Calculated properties

With HSE06 hybrid DFT, we obtain for Cd4SeTe5Zn2 (P3m1) (-1.5% equibiaxial strain in (0001)) a perpendicular strain ε⊥ along the (0001) normal of 1.074 %. Calculations on SSnTe7Zr3 (P3m1) (-1.2% equibiaxial strain in (0001)) with r2SCAN+rVV10 yield a perpendicular strain ε⊥ along the (0001) normal of 0.744 %. Calculations on Cu2NiSn4 (R-3m) (-3% equibiaxial strain in (0001)) with r2SCAN meta-GGA yield a perpendicular strain ε⊥ along the (0001) normal of 3.008 %. With r2SCAN meta-GGA, we obtain for SrOs2O6 (P-31m) (+1% biaxial strain in the (0001) plane) a perpendicular strain ε⊥ along the (0001) normal of -1.419 %. Calculations on Ga4HgP4Te (R3m) (-1.2% equibiaxial strain in (0001)) with r2SCAN meta-GGA yield a perpendicular strain ε⊥ along the (0001) normal of 0.601 %. With r2SCAN meta-GGA, we obtain for AuIn2Ni3 (P6/mmm) (-1.6% equibiaxial strain in (0001)) a perpendicular strain ε⊥ along the (0001) normal of 1.103 %. Calculations on KZn2BO3Cl2 (R32) (+1.5% biaxial strain in the (0001) plane) with HSE06 hybrid DFT yield a perpendicular strain ε⊥ along the (0001) normal of -1.824 %. With r2SCAN+rVV10, we obtain for SnTe2 (P63mc) (-3% biaxial strain in the (0001) plane) a perpendicular strain ε⊥ along the (0001) normal of 5.556 %.